DFT results

Al in place of Ge at the interface of GaAs on Ge(110), 1.46×10¹⁴ per cm²; r2SCAN; energy with respect to the main interfacial site when replacing Ge in the germanium interior 0.21 eV; ΔE vs. main interface site (substitutional, Ge atomic layer 4) 0.21 eV; energy at the substitutional site in the second Ge atomic layer relative to the main interface site 0.22 eV; relative energy E_rel on a lattice site in the 1st atomic plane of Ge (main interface site taken as zero) 0.00 eV
NiCr2V3P6O24 [P1, triclinic]; r2SCAN+U; energy above the ground-state hull 69 meV atom⁻¹; density ρ 3.51 g/cm3
Mg-Zr-Cu compound Mg3ZrCu4 [R-3m, rhombohedral]; r2SCAN; average partial charge on magnesium by Bader partitioning 1.56 e; average partial charge on zirconium by Bader partitioning 1.35 e; average partial charge on copper by Bader partitioning -1.50 e
β-GaLiO2, using the r²SCAN-relaxed structure; mBJ; computed Eg^dir 5.55 eV [lab value: band gap 5.6 eV (orthorhombic)]
sodium calcium antimonide NaCaSb [P-62m, hexagonal]; HSE06; computed Eg^dir 1.51 eV; computed SOC-corrected band gap 1.38 eV; computed lowest direct bandgap including spin-orbit interaction 1.38 eV
cubic PtSn2(111)/orthorhombic Bi2TeO6(010) interface; r2SCAN+rVV10; smallest cross-interface atomic separation 2.09 Å; interface dipole potential -0.83 eV
barium hafnium copper phosphide BaHf2CuP4 [Cmcm, orthorhombic]; r2SCAN; formation energy -1.06 eV per atom
iron rhodium oxide Fe5RhO9 [P3c1, trigonal]; r2SCAN; site magnetic moment (max.) 3.74 μ_B; magnetisation μ0M 0.00 T; lowest energy among non-FM spin configurations, referenced to FM -291 meV per magnetic atom